TaMnNi6 (P4/mmm)
functional: r²SCAN
ΔE_hull: 11 meV atom⁻¹
cohesion energy: 5.15 eV/atom
DOS at EF: 0.56 per eV per atom
bare Sommerfeld coefficient: 10.56 mJ/(mol K²)
ρ_calc: 10.52 g/cc
formation enthalpy with spin-orbit coupling: -0.264 eV/atom

Mg4PdGa3 (No. 25)
functional: r²SCAN
ΔE_hull: 30 meV atom⁻¹
cohesion energy: 2.74 eV/atom
DOS at EF: 0.30 per eV per atom
bare Sommerfeld coefficient: 5.60 mJ/(mol K²)
ρ_calc: 4.71 g/cc

Ti4IrPd3 (No. 123)
functional: r²SCAN
ΔE_hull: 30 meV atom⁻¹
cohesion energy: 5.42 eV/atom
DOS at EF: 0.79 per eV per atom
bare Sommerfeld coefficient: 14.96 mJ/(mol K²)
ρ_calc: 9.51 g/cc
formation enthalpy with spin-orbit coupling: -0.646 eV/atom

FeCuGa2 (No. 123), +2.4% uniaxial strain along [001]
functional: PBEsol+DMFT
coefficient of the T-linear term in the electronic heat capacity: 29.876 mJ/(mol K²)

Mo2SnN (No. 160)
functional: PBEsol+DMFT
coefficient of the T-linear term in the electronic heat capacity: 7.644 mJ/(mol K²)

Sr3Ca3Co2CuAl3 (No. 8)
functional: PBEsol+DMFT
coefficient of the T-linear term in the electronic heat capacity: 24.02 mJ/(mol K²)

amorphous Sn54Hf26Si12W8 oxide
functional: r²SCAN+rVV10
remark: a learned potential made the glass
S_vib(300 K): 2.32 k_B per atom
zero-point energy per atom: 73.3 meV atom⁻¹

AgPtTeO6 (No. 15)
functional: r²SCAN
S_vib(50 K): 14.4 J/(mol K)
S_vib(100 K): 47.7 J/(mol K)
S_vib(200 K): 116.1 J/(mol K)
S_vib(298 K): 175.5 J/(mol K)
S_vib(600 K): 308.7 J/(mol K)
S_vib(1000 K): 417.6 J/(mol K)

BaMnN3 (No. 63)
functional: PBEsol+DMFT
coefficient of the T-linear term in the electronic heat capacity: 4.590 mJ/(mol K²)

ScPdZn3 (No. 221)
functional: r²SCAN
ΔE_hull: 8 meV atom⁻¹
cohesion energy: 3.00 eV/atom
DOS at EF: 0.51 per eV per atom
bare Sommerfeld coefficient: 6.05 mJ/(mol K²)
ρ_calc: 7.18 g/cc

non-crystalline Si15.7Al12.2Hf11.4O37N23.7
functional: r²SCAN+rVV10
remark: a learned potential made the glass
S_vib(300 K): 1.77 k_B per atom
zero-point energy per atom: 91.4 meV atom⁻¹

CaB2C16 (No. 8)
functional: r²SCAN, quasi-harmonic to first order, at constant pressure, with the electrons' part, if any
CP (r²SCAN, T = 300 K): 182 J/(mol K)

Pt4NiAu (No. 123)
functional: PBEsol+DMFT
coefficient of the T-linear term in the electronic heat capacity: 27.282 mJ/(mol K²)

Y3PdCd3Ge2 (No. 189)
functional: r²SCAN
ΔE_hull: 0.0 meV atom⁻¹
cohesion energy: 3.82 eV/atom
DOS at EF: 0.27 per eV per atom
bare Sommerfeld coefficient: 5.76 mJ/(mol K²)
ρ_calc: 7.25 g/cc

HfFe4Cu (F-43m)
functional: PBEsol+DMFT
coefficient of the T-linear term in the electronic heat capacity: 141.00 mJ/(mol K²)

BaAuZn2P (No. 107)
functional: r²SCAN
ΔE_hull: 79 meV atom⁻¹
cohesion energy: 2.99 eV/atom
DOS at EF: 0.24 per eV per atom
bare Sommerfeld coefficient: 2.80 mJ/(mol K²)
ρ_calc: 7.72 g/cc
formation enthalpy with spin-orbit coupling: -0.641 eV/atom

BaAuIn2Sn (No. 107)
functional: r²SCAN
ΔE_hull: 0.0 meV atom⁻¹
cohesion energy: 3.33 eV/atom
DOS at EF: 0.33 per eV per atom
bare Sommerfeld coefficient: 3.85 mJ/(mol K²)
ρ_calc: 8.06 g/cc
formation enthalpy with spin-orbit coupling: -0.639 eV/atom

V3Mo2Cr (Cmmm)
functional: r²SCAN
ΔE_hull: 70 meV atom⁻¹
cohesion energy: 4.82 eV/atom
DOS at EF: 0.80 per eV per atom
bare Sommerfeld coefficient: 11.28 mJ/(mol K²)
ρ_calc: 7.95 g/cc

Th8In (No. 139)
functional: r²SCAN
ΔE_hull: 48 meV atom⁻¹
cohesion energy: 5.60 eV/atom
DOS at EF: 1.33 per eV per atom
bare Sommerfeld coefficient: 28.26 mJ/(mol K²)
ρ_calc: 11.44 g/cc
formation enthalpy with spin-orbit coupling: -0.041 eV/atom

Y3InO (No. 129)
functional: r²SCAN
ΔE_hull: 54 meV atom⁻¹
cohesion energy: 5.05 eV/atom
DOS at EF: 0.31 per eV per atom
bare Sommerfeld coefficient: 3.65 mJ/(mol K²)
ρ_calc: 5.64 g/cc

hexagonal perovskite Ba5Nb4O15
functional: r²SCAN, harmonic
r2SCAN first phonon gap ω_top/ω_bottom (no gap = 1): 1.05
phonon zero-point energy computed with the r2SCAN functional: 57.5 meV atom⁻¹
S_vib(298 K, r2SCAN): 571 J/(mol K)

Cu2MgGeSe4 (No. 121)
functional: r²SCAN
Cv (T = 50 K): 67.2 J/(mol K)
Cv (T = 100 K): 129.6 J/(mol K)
Cv (T = 200 K): 176.0 J/(mol K)
Cv (T = 298 K): 188.0 J/(mol K)
Cv (T = 600 K): 196.8 J/(mol K)
Cv (T = 1000 K): 198.4 J/(mol K)

Ag4PoSe (No. 38)
functional: r²SCAN
ΔE_hull: 43 meV atom⁻¹
cohesion energy: 2.72 eV/atom
DOS at EF: 0.013 per eV per atom
bare Sommerfeld coefficient: 0.18 mJ/(mol K²)
ρ_calc: 8.50 g/cc
formation enthalpy with spin-orbit coupling: 0.002 eV/atom

PtCuAu2 (No. 160)
functional: r²SCAN
ΔE_hull: 51 meV atom⁻¹
cohesion energy: 4.15 eV/atom
DOS at EF: 0.36 per eV per atom
bare Sommerfeld coefficient: 3.40 mJ/(mol K²)
ρ_calc: 17.38 g/cc
formation enthalpy with spin-orbit coupling: -0.042 eV/atom

Mg4Rh2CuAu (No. 166)
functional: r²SCAN
ΔE_hull: 36 meV atom⁻¹
cohesion energy: 3.56 eV/atom
DOS at EF: 0.43 per eV per atom
bare Sommerfeld coefficient: 8.00 mJ/(mol K²)
ρ_calc: 7.63 g/cc
formation enthalpy with spin-orbit coupling: -0.437 eV/atom

MnRu5Ga6 (No. 71)
functional: r²SCAN
ΔE_hull: 11 meV atom⁻¹
cohesion energy: 4.69 eV/atom
DOS at EF: 0.27 per eV per atom
bare Sommerfeld coefficient: 7.6 mJ/(mol K²)
ρ_calc: 9.94 g/cc

NaLa(CO3)2 (No. 26)
functional: r²SCAN
Cv (T = 50 K): 31 J/(mol K)
Cv (T = 100 K): 85 J/(mol K)
Cv (T = 200 K): 135 J/(mol K)
Cv (T = 298 K): 161 J/(mol K)
Cv (T = 600 K): 208 J/(mol K)
Cv (T = 1000 K): 231 J/(mol K)

TaMoFe4 (P-3m1)
functional: PBEsol+DMFT
coefficient of the T-linear term in the electronic heat capacity: 34.074 mJ/(mol K²)

NbCo2Zn (No. 225)
functional: r²SCAN
ΔE_hull: 0.0 meV atom⁻¹
cohesion energy: 4.52 eV/atom
DOS at EF: 0.30 per eV per atom
bare Sommerfeld coefficient: 2.80 mJ/(mol K²)
ρ_calc: 8.82 g/cc

MnCo4Ga5 (No. 123)
functional: r²SCAN
Cv (T = 50 K): 46 J/(mol K)
Cv (T = 100 K): 141 J/(mol K)
Cv (T = 200 K): 213 J/(mol K)
Cv (T = 298 K): 232 J/(mol K)
Cv (T = 600 K): 245 J/(mol K)
Cv (T = 1000 K): 248 J/(mol K)

TiRh2Al3, (110) film, about 8 Å thick (on the ordered crystal's own axes)
functional: PBEsol+DMFT
coefficient of the T-linear term in the electronic heat capacity: 11.946 mJ/(mol K²)

LaPt2SbAs (P4/nmm)
functional: r²SCAN
ΔE_hull: 42 meV atom⁻¹
cohesion energy: 5.18 eV/atom
DOS at EF: 0.28 per eV per atom
bare Sommerfeld coefficient: 3.30 mJ/(mol K²)
ρ_calc: 11.27 g/cc
formation enthalpy with spin-orbit coupling: -1.012 eV/atom